| Formula | Symmetry | Functional | Crystallographic density D$_{x}$ [g cm⁻³] | ΔE vs. competing phases [meV per atom] | E$_{coh}$ [eV atom⁻¹] | experiment |
|---|---|---|---|---|---|---|
| tetragonal AgReO$_{4}$ (silver perrhenate) | I4$_{1}$/a | r2SCAN+rVV10 | 7.36 | -151 | 5.19 | density 6.933 g/cm³ |